First-principles data

- triclinic potassium peroxodisulfate (P-1): r²SCAN K/μ 1.93, longitudinal wave velocity 3.83 km s⁻¹, shear wave velocity 2.12 km s⁻¹, Debye-averaged speed of sound 2.36 km s⁻¹, Debye temperature 284 K, minimum lattice thermal conductivity κ<sub>min</sub> 0.73 W/m·K
- monoclinic SrPdP<sub>6</sub> (C2/m): r²SCAN K/μ 1.82, longitudinal wave velocity 4.71 km s⁻¹, shear wave velocity 2.65 km s⁻¹, Debye-averaged speed of sound 2.95 km s⁻¹, Debye temperature 315 K, minimum lattice thermal conductivity κ<sub>min</sub> 0.72 W/m·K
- monoclinic InPS<sub>4</sub> (P2<sub>1</sub>/c): r2SCAN+rVV10 K/μ 1.64, longitudinal wave velocity 3.03 km s⁻¹, shear wave velocity 1.76 km s⁻¹, Debye-averaged speed of sound 1.95 km s⁻¹, Debye temperature 201 K, minimum lattice thermal conductivity κ<sub>min</sub> 0.43 W/m·K
- monoclinic Zr<sub>2</sub>Ti<sub>3</sub>Bi<sub>2</sub> (C2/m): r²SCAN (remark: metallic, and in good metals electrons carry most of the heat) K/μ 1.90, longitudinal wave velocity 4.43 km s⁻¹, shear wave velocity 2.47 km s⁻¹, Debye-averaged speed of sound 2.75 km s⁻¹, Debye temperature 293 K, minimum lattice thermal conductivity κ<sub>min</sub> 0.67 W/m·K
- cubic Na<sub>3</sub>Mg(CO<sub>3</sub>)<sub>2</sub>Cl (Fd-3): r²SCAN K/μ 1.60, longitudinal wave velocity 6.42 km s⁻¹, shear wave velocity 3.74 km s⁻¹, Debye-averaged speed of sound 4.15 km s⁻¹, Debye temperature 523 K, minimum lattice thermal conductivity κ<sub>min</sub> 1.4 W/m·K
- rhombohedral Ba<sub>3</sub>V<sub>2</sub>S<sub>8</sub> (R-3m): r2SCAN+rVV10 K/μ 2.28, longitudinal wave velocity 4.30 km s⁻¹, shear wave velocity 2.26 km s⁻¹, Debye-averaged speed of sound 2.53 km s⁻¹, Debye temperature 255 K, minimum lattice thermal conductivity κ<sub>min</sub> 0.56 W/m·K
- Ca5Ag4 (C2/m): r²SCAN (remark: metallic, and in good metals electrons carry most of the heat) K/μ 2.75, longitudinal wave velocity 3.43 km s⁻¹, shear wave velocity 1.70 km s⁻¹, Debye-averaged speed of sound 1.90 km s⁻¹, Debye temperature 185 K, minimum lattice thermal conductivity κ<sub>min</sub> 0.40 W/m·K
- FeCoGe4 (I4/mcm, tetragonal): r²SCAN (remark: metallic, and in good metals electrons carry most of the heat) K/μ 1.94, longitudinal wave velocity 5.04 km s⁻¹, shear wave velocity 2.79 km s⁻¹, Debye-averaged speed of sound 3.10 km s⁻¹, Debye temperature 380 K, minimum lattice thermal conductivity κ<sub>min</sub> 1.0 W/m·K
- orthorhombic AgMnZrS<sub>4</sub> (Imma): r²SCAN K/μ 3.21, longitudinal wave velocity 4.78 km s⁻¹, shear wave velocity 2.24 km s⁻¹, Debye-averaged speed of sound 2.52 km s⁻¹, Debye temperature 272 K, minimum lattice thermal conductivity κ<sub>min</sub> 0.68 W/m·K
- monoclinic Sc<sub>3</sub>Ir<sub>7</sub>P<sub>4</sub> (C2/m): r²SCAN (remark: metallic, and in good metals electrons carry most of the heat) K/μ 2.34, longitudinal wave velocity 5.26 km s⁻¹, shear wave velocity 2.74 km s⁻¹, Debye-averaged speed of sound 3.07 km s⁻¹, Debye temperature 372 K, minimum lattice thermal conductivity κ<sub>min</sub> 0.99 W/m·K
- monoclinic zinc phosphorus triselenide (C2/m): r2SCAN+rVV10 K/μ 1.78, longitudinal wave velocity 3.41 km s⁻¹, shear wave velocity 1.93 km s⁻¹, Debye-averaged speed of sound 2.15 km s⁻¹, Debye temperature 225 K, minimum lattice thermal conductivity κ<sub>min</sub> 0.50 W/m·K
- monoclinic La<sub>2</sub>Fe<sub>2</sub>Ge<sub>2</sub>N (C2/m): r²SCAN (remark: metallic, and in good metals electrons carry most of the heat) K/μ 1.90, longitudinal wave velocity 4.57 km s⁻¹, shear wave velocity 2.54 km s⁻¹, Debye-averaged speed of sound 2.83 km s⁻¹, Debye temperature 315 K, minimum lattice thermal conductivity κ<sub>min</sub> 0.75 W/m·K
- orthorhombic Sc<sub>6</sub>Cu<sub>5</sub>Si (Cmmm): r²SCAN (remark: metallic, and in good metals electrons carry most of the heat) K/μ 2.01, longitudinal wave velocity 5.65 km s⁻¹, shear wave velocity 3.09 km s⁻¹, Debye-averaged speed of sound 3.45 km s⁻¹, Debye temperature 399 K, minimum lattice thermal conductivity κ<sub>min</sub> 0.99 W/m·K
- La4CSe2S (P2/m): r2SCAN+rVV10 (remark: metallic, and in good metals electrons carry most of the heat) K/μ 1.80, longitudinal wave velocity 4.85 km s⁻¹, shear wave velocity 2.74 km s⁻¹, Debye-averaged speed of sound 3.04 km s⁻¹, Debye temperature 307 K, minimum lattice thermal conductivity κ<sub>min</sub> 0.66 W/m·K
- tetragonal Mg<sub>6</sub>PdIn (P4/mmm): r²SCAN (remark: metallic, and in good metals electrons carry most of the heat) K/μ 2.31, longitudinal wave velocity 4.72 km s⁻¹, shear wave velocity 2.48 km s⁻¹, Debye-averaged speed of sound 2.77 km s⁻¹, Debye temperature 303 K, minimum lattice thermal conductivity κ<sub>min</sub> 0.73 W/m·K
- orthorhombic rhodium diantimonide (Pnnm): r²SCAN (remark: metallic, and in good metals electrons carry most of the heat) K/μ 1.80, longitudinal wave velocity 4.77 km s⁻¹, shear wave velocity 2.69 km s⁻¹, Debye-averaged speed of sound 2.99 km s⁻¹, Debye temperature 317 K, minimum lattice thermal conductivity κ<sub>min</sub> 0.71 W/m·K
- orthorhombic Ge<sub>2</sub>O<sub>3</sub>(SO<sub>4</sub>) (Pmn2<sub>1</sub>): r2SCAN+rVV10 K/μ 1.82, longitudinal wave velocity 3.60 km s⁻¹, shear wave velocity 2.03 km s⁻¹, Debye-averaged speed of sound 2.26 km s⁻¹, Debye temperature 279 K, minimum lattice thermal conductivity κ<sub>min</sub> 0.73 W/m·K
- Sn5Sb4As (I4/mmm): r2SCAN+rVV10 (remark: metallic, and in good metals electrons carry most of the heat) K/μ 1.83, longitudinal wave velocity 3.94 km s⁻¹, shear wave velocity 2.22 km s⁻¹, Debye-averaged speed of sound 2.47 km s⁻¹, Debye temperature 243 K, minimum lattice thermal conductivity κ<sub>min</sub> 0.51 W/m·K
- triclinic C<sub>11</sub>H<sub>10</sub>ClCuN<sub>3</sub>O<sub>2</sub> (P-1): r2SCAN+rVV10 K/μ 2.25, longitudinal wave velocity 3.73 km s⁻¹, shear wave velocity 1.97 km s⁻¹, Debye-averaged speed of sound 2.20 km s⁻¹, Debye temperature 306 K, minimum lattice thermal conductivity κ<sub>min</sub> 0.93 W/m·K
- Zr2CoCuGe2 (P3m1): r²SCAN (remark: metallic, and in good metals electrons carry most of the heat) K/μ 1.69, longitudinal wave velocity 5.85 km s⁻¹, shear wave velocity 3.36 km s⁻¹, Debye-averaged speed of sound 3.74 km s⁻¹, Debye temperature 441 K, minimum lattice thermal conductivity κ<sub>min</sub> 1.1 W/m·K
- triclinic C<sub>8</sub>H<sub>18</sub>Cl<sub>2</sub>N<sub>2</sub>O<sub>2</sub>Zn (P-1): r2SCAN+rVV10 K/μ 2.53, longitudinal wave velocity 3.59 km s⁻¹, shear wave velocity 1.83 km s⁻¹, Debye-averaged speed of sound 2.05 km s⁻¹, Debye temperature 292 K, minimum lattice thermal conductivity κ<sub>min</sub> 0.93 W/m·K
- SrLaCuSi3 (Fmmm): r²SCAN (remark: metallic, and in good metals electrons carry most of the heat) K/μ 1.34, longitudinal wave velocity 5.78 km s⁻¹, shear wave velocity 3.54 km s⁻¹, Debye-averaged speed of sound 3.90 km s⁻¹, Debye temperature 416 K, minimum lattice thermal conductivity κ<sub>min</sub> 0.91 W/m·K
- monoclinic Ba<sub>4</sub>IrAg (C2/c): r²SCAN (remark: metallic, and in good metals electrons carry most of the heat) K/μ 2.30, longitudinal wave velocity 2.04 km s⁻¹, shear wave velocity 1.07 km s⁻¹, Debye-averaged speed of sound 1.20 km s⁻¹, Debye temperature 102 K, minimum lattice thermal conductivity κ<sub>min</sub> 0.19 W/m·K
- CuAsF6 (P-31c): r²SCAN K/μ 2.00, longitudinal wave velocity 3.07 km s⁻¹, shear wave velocity 1.68 km s⁻¹, Debye-averaged speed of sound 1.87 km s⁻¹, Debye temperature 239 K, minimum lattice thermal conductivity κ<sub>min</sub> 0.66 W/m·K
- triclinic ZnGa<sub>2</sub>Te<sub>3</sub>Se (P1): r2SCAN+rVV10 K/μ 1.64, longitudinal wave velocity 3.58 km s⁻¹, shear wave velocity 2.08 km s⁻¹, Debye-averaged speed of sound 2.30 km s⁻¹, Debye temperature 225 K, minimum lattice thermal conductivity κ<sub>min</sub> 0.46 W/m·K
- La3GaC (C2/m): r²SCAN (remark: metallic, and in good metals electrons carry most of the heat) K/μ 2.01, longitudinal wave velocity 3.12 km s⁻¹, shear wave velocity 1.71 km s⁻¹, Debye-averaged speed of sound 1.91 km s⁻¹, Debye temperature 189 K, minimum lattice thermal conductivity κ<sub>min</sub> 0.40 W/m·K
- orthorhombic PdAu (Pmma): r²SCAN (remark: metallic, and in good metals electrons carry most of the heat) K/μ 4.26, longitudinal wave velocity 3.75 km s⁻¹, shear wave velocity 1.59 km s⁻¹, Debye-averaged speed of sound 1.79 km s⁻¹, Debye temperature 211 K, minimum lattice thermal conductivity κ<sub>min</sub> 0.60 W/m·K
- orthorhombic Hf<sub>3</sub>SnB (Cmcm): r²SCAN (remark: metallic, and in good metals electrons carry most of the heat) K/μ 1.54, longitudinal wave velocity 4.59 km s⁻¹, shear wave velocity 2.71 km s⁻¹, Debye-averaged speed of sound 3.00 km s⁻¹, Debye temperature 335 K, minimum lattice thermal conductivity κ<sub>min</sub> 0.78 W/m·K
- monoclinic CsFeBP<sub>2</sub>O<sub>8</sub>(OH) (P2<sub>1</sub>/c): r2SCAN+U K/μ 1.52, longitudinal wave velocity 4.94 km s⁻¹, shear wave velocity 2.92 km s⁻¹, Debye-averaged speed of sound 3.24 km s⁻¹, Debye temperature 410 K, minimum lattice thermal conductivity κ<sub>min</sub> 1.1 W/m·K
- BaIn2Ga4 (Immm): r²SCAN (remark: metallic, and in good metals electrons carry most of the heat) K/μ 1.50, longitudinal wave velocity 3.79 km s⁻¹, shear wave velocity 2.25 km s⁻¹, Debye-averaged speed of sound 2.49 km s⁻¹, Debye temperature 256 K, minimum lattice thermal conductivity κ<sub>min</sub> 0.55 W/m·K
- V2TeSe3 (Pm): r2SCAN+rVV10 (remark: metallic, and in good metals electrons carry most of the heat) K/μ 1.73, longitudinal wave velocity 3.48 km s⁻¹, shear wave velocity 1.99 km s⁻¹, Debye-averaged speed of sound 2.21 km s⁻¹, Debye temperature 236 K, minimum lattice thermal conductivity κ<sub>min</sub> 0.53 W/m·K
- rhombohedral Ba<sub>3</sub>SrIrO<sub>6</sub> (R-3c): r²SCAN K/μ 2.18, longitudinal wave velocity 4.72 km s⁻¹, shear wave velocity 2.52 km s⁻¹, Debye-averaged speed of sound 2.82 km s⁻¹, Debye temperature 327 K, minimum lattice thermal conductivity κ<sub>min</sub> 0.83 W/m·K